First-principles data

Q: What does DFT-r2SCAN give for W<sub>2</sub>FePd intermetallic (Cmme, #67) (remark: the magnetic order is undecided)?
A: The net magnetic moment is 0.00 μB/formula unit.

Task: estimate the DFT-r2SCAN result for Th2Mn3Si (R-3m) (remark: the magnetic order is undecided).
Answer: net magnetic moment 0.00 μB/formula unit

Q: What does DFT-r2SCAN give for LiUB<sub>2</sub>O<sub>6</sub> (R-3, #148) (remark: the magnetic order is undecided)?
A: The net magnetic moment is 1.0 μB/formula unit.

Task: estimate the r2SCAN+rVV10 result for UTe4Cl6 (C2/m, #12).
Answer: net magnetic moment 1.94 μB/formula unit

Task: estimate the r2SCAN+U result for BaTi2O4 (Pmmn).
Answer: net magnetic moment 0.00 μB/formula unit

Task: estimate the DFT-PBE result for Mn<sub>2</sub>FeSn intermetallic (P2<sub>1</sub>/m, #11).
Answer: net magnetic moment 1.3 μB/formula unit

Q: What does DFT (LDA) give for the vanadium telluride V<sub>2</sub>Te<sub>3</sub> (R-3, #148) (remark: another spin order may be lower)?
A: The net magnetic moment is 3.79 μB/formula unit.

Q: What does r2SCAN+U give for Fe2WO5 (Cc)?
A: The net magnetic moment is 0.00 μB/formula unit.

Q: What does r2SCAN+rVV10 give for Sn<sub>6</sub>Mg<sub>2</sub>Na<sub>4</sub>B<sub>9</sub>N<sub>9</sub>Se<sub>10</sub>S<sub>6</sub> (P-6m2, #187)?
A: The net magnetic moment is 0.00 μB/formula unit.

Task: estimate the DFT-r2SCAN result for Mg8SiTe (P4mm).
Answer: net magnetic moment 0.00 μB/formula unit

Q: What does r2SCAN+U+rVV10 give for NiOBr (P4/nmm, #129)?
A: The net magnetic moment is 0.00 μB/formula unit.

Task: estimate the DFT-r2SCAN result for YRhIn<sub>5</sub> intermetallic (P4/mmm, #123).
Answer: net magnetic moment 0.00 μB/formula unit